First-principles data

r2SCAN + spin-orbit coupling gives holes in CaSb2F12 in P-1 (remark: The holes are so heavy that they may hop rather than move in bands, which the calculation assumes) a largest ratio of power factor to scattering time at 300 K of 4.0 ×10¹⁰ W/(m K² s) and a largest ratio of power factor to scattering time at 600 K of 3.6 ×10¹⁰ W/(m K² s).
HSE06 + spin-orbit coupling predicts that holes in Ca3HfZr2N6 in No. 12 has a maximum power factor per unit relaxation time (PF/τ) for Seebeck magnitudes ≥ 100 μV/K at 600 K of 16 ×10¹⁰ W/(m K² s).
r2SCAN + spin-orbit coupling predicts that conduction electrons in Y3GaS6 in No. 36 has a largest ratio of power factor to scattering time at 300 K of 15 ×10¹⁰ W/(m K² s), a largest ratio of power factor to scattering time at 600 K of 31 ×10¹⁰ W/(m K² s) and a largest ratio of power factor to scattering time at 900 K of 39 ×10¹⁰ W/(m K² s).
r2SCAN + spin-orbit coupling gives holes in YAg(CO3)2 in No. 15 (remark: The holes are so heavy that they may hop rather than move in bands, which the calculation assumes) a largest ratio of power factor to scattering time at 300 K of 5.1 ×10¹⁰ W/(m K² s), a largest ratio of power factor to scattering time at 600 K of 4.3 ×10¹⁰ W/(m K² s) and a largest ratio of power factor to scattering time at 900 K of 3.4 ×10¹⁰ W/(m K² s).
HSE06 + spin-orbit coupling gives holes in Ag6GeO4(SO4) in No. 141 a largest ratio of power factor to scattering time at 300 K of 4.7 ×10¹⁰ W/(m K² s), a largest ratio of power factor to scattering time at 600 K of 9.8 ×10¹⁰ W/(m K² s) and a largest ratio of power factor to scattering time at 900 K of 12 ×10¹⁰ W/(m K² s).
r2SCAN + spin-orbit coupling gives holes in RbSrPO4 in No. 62 a largest ratio of power factor to scattering time at 300 K of 9.3 ×10¹⁰ W/(m K² s).
r2SCAN + spin-orbit coupling predicts that holes in SrCaLaSbO6 in No. 7 (remark: The holes are so heavy that they may hop rather than move in bands, which the calculation assumes) has a largest ratio of power factor to scattering time at 300 K of 11 ×10¹⁰ W/(m K² s), a largest ratio of power factor to scattering time at 600 K of 13 ×10¹⁰ W/(m K² s) and a largest ratio of power factor to scattering time at 900 K of 13 ×10¹⁰ W/(m K² s).
HSE06 predicts that holes in Tm(OH)2Cl in No. 11 has a largest ratio of power factor to scattering time at 300 K of 7.7 ×10¹⁰ W/(m K² s), a largest ratio of power factor to scattering time at 600 K of 21 ×10¹⁰ W/(m K² s) and a largest ratio of power factor to scattering time at 900 K of 35 ×10¹⁰ W/(m K² s).